When monoclinic TaS3 in P21/m (at 300 K) is calculated with r²SCAN+rVV10, the median mean free path of heat-carrying phonons is 46 nm, the median speed of heat-carrying phonons is 2.1 km/s and the κ-weighted median phonon relaxation time is 18 ps.
When Rb2U2ZrS6 in C2/m is calculated with HSE, the calculated smallest valence-to-conduction band separation at the same k-point is 0.38 eV.
When BaSrPb in F-43m is calculated with LDA, the Voigt–Reuss–Hill shear modulus is 11.18 GPa, the modulus of elasticity (Hill average) is 29.24 GPa, the stiffness matrix element C11 is 46.06 GPa, the stiffness matrix element C12 is 14.90 GPa, the stiffness matrix element C44 is 8.94 GPa and the νH is 0.307.
When SrNi2Fe(PO4)3 in Imma is calculated with r²SCAN+U, the √⟨u_a²⟩ of Fe at 298 K is 0.056 angstrom, the u_rms(Fe) along b at 298 K is 0.069 angstrom, the rms vibrational amplitude of iron in the c direction at 298 K is 0.066 angstrom, the √⟨u_a²⟩ of P at 298 K is 0.064 angstrom, the u_rms(P) along b at 298 K is 0.061 angstrom and the rms vibrational amplitude of phosphorus in the c direction at 298 K is 0.061 angstrom.
We ran r²SCAN on LaNi2Ge2 in P4/nmm and found that its ε2 at 3 eV excluding the intraband (Drude) term is 11 and its ε2 at 5 eV excluding the intraband (Drude) term is 8.5.
We ran r²SCAN on BaSr3 in P2/m and found that its crystallographic density Dx is 2.81 g/cm^3.
We ran r²SCAN on NiAg2Zn5 in I4/mmm and found that its compression modulus is 117 GPa.
When La2Pt4Ge3Si in P-4m2 is calculated with r²SCAN, the DOS(EF) (with SOC) is 0.51 per eV per atom.